At the r2SCAN meta-GGA level, orthorhombic Na5MoO4N (Cmcm, orthorhombic) shows a gap slope with pressure of 19.2 meV/GPa, a computed gap slope with log volume of -1.22 eV, a computed least direct gap slope with log volume of -1.31 eV and a hydrostatic bulk modulus of 63.8 GPa.
At the r²SCAN+rVV10 level, Ba3PN (P63/mmc) shows a gap slope with pressure of -46.4 meV/GPa, a computed gap slope with log volume of 1.74 eV, a computed least direct gap slope with log volume of 1.74 eV and a hydrostatic bulk modulus of 37.4 GPa.
According to r2SCAN meta-GGA, BaAg2PdF6 (C2/m) has a gap slope with pressure of -25.9 meV/GPa, a computed gap slope with log volume of 1.39 eV, a computed least direct gap slope with log volume of 1.29 eV and a hydrostatic bulk modulus of 53.6 GPa.
At the r2SCAN meta-GGA level, cubic SrAg3Ti4O12 (Im-3, cubic) shows a gap slope with pressure of -0.7 meV/GPa, a computed gap slope with log volume of 0.15 eV, a computed least direct gap slope with log volume of 0.31 eV, a log moment slope with log volume of 0.34 and a hydrostatic bulk modulus of 208 GPa.
At the r²SCAN+U level, monoclinic Ba7MnFe6F34 (C2/m, monoclinic) shows a gap slope with pressure of -65.0 meV/GPa, a computed gap slope with log volume of 3.69 eV, a computed least direct gap slope with log volume of 3.12 eV, a log moment slope with log volume of 0.02 and a hydrostatic bulk modulus of 56.8 GPa.
According to r2SCAN meta-GGA, monoclinic barium platinate (BaPtO3) (C2/m, monoclinic) has a gap slope with pressure of 8.4 meV/GPa, a computed gap slope with log volume of -0.66 eV, a computed least direct gap slope with log volume of -1.38 eV and a hydrostatic bulk modulus of 77.9 GPa.
At the r2SCAN meta-GGA level, cubic Ba2ZnReO6 (Fm-3m, cubic) shows a gap slope with pressure of -1.5 meV/GPa, a computed gap slope with log volume of 0.21 eV, a computed least direct gap slope with log volume of 0.14 eV, a log moment slope with log volume of 0.11 and a hydrostatic bulk modulus of 143 GPa.
At the r²SCAN+rVV10 level, C2H2BNF4 (P21) shows a gap slope with pressure of -44.6 meV/GPa, a computed gap slope with log volume of 0.64 eV, a computed least direct gap slope with log volume of 0.50 eV and a hydrostatic bulk modulus of 14.4 GPa.
At the r²SCAN+rVV10 level, (N2H6)(C2O2N8) (P-1) shows a gap slope with pressure of -122 meV/GPa, a computed gap slope with log volume of 2.39 eV, a computed least direct gap slope with log volume of 2.15 eV and a hydrostatic bulk modulus of 19.5 GPa.
According to r2SCAN meta-GGA, monoclinic BiCd4O(BO3)3 (Cm, monoclinic) has a gap slope with pressure of 19.5 meV/GPa, a computed gap slope with log volume of -2.29 eV, a computed least direct gap slope with log volume of -3.35 eV and a hydrostatic bulk modulus of 117 GPa.
At the r²SCAN+U level, triclinic V5W3O20 (P1, triclinic) shows a gap slope with pressure of -19.0 meV/GPa, a computed gap slope with log volume of 2.15 eV, a computed least direct gap slope with log volume of 1.67 eV, a log moment slope with log volume of 0.18 and a hydrostatic bulk modulus of 113 GPa.